Computed values

* NbRuSr2O6 (space group I4/m): DFT-HSE06 total magnetic moment 1.0 μB/formula unit
* Sc5Se8 (space group C2/m): r2SCAN+rVV10 total spin moment per formula unit 0.00 μB